{"formula": "MgIn₂O₄", "sg": "P4₁22, tetragonal", "xc": "DFT (r2SCAN)", "largest Pockels coefficient [pm/V]": 0.02, "largest n3r [pm/V]": 0.19, "largest n3r over the permittivity along the field [pm/V]": 0.02}